First-principles data

With r2SCAN meta-GGA, we obtain for Ti2Fe3Sn2 (R3m) a largest sphere-integrated spin magnetic moment of 2.74 Bohr magnetons.